Pd4Al3Ga3 (P2/m), 1 + 1 superlattice / r²SCAN / mean distance from Al to its 6 nearest neighbours: 2.630 Å / mean distance from Ga to its 6 nearest neighbours: 2.632 Å